compound; symmetry; method; electron polaron coupling constant α; Eb (electron polaron) [meV]; electron polaron mass [m0]; hole Fröhlich coupling constant; polaronic binding energy of a hole [meV]; effective mass of the hole polaron [m0]
antifluorite Li2Te; Fm-3m; DFT (r2SCAN); 1.05; 44; 0.43; 1.62; 69; 1.2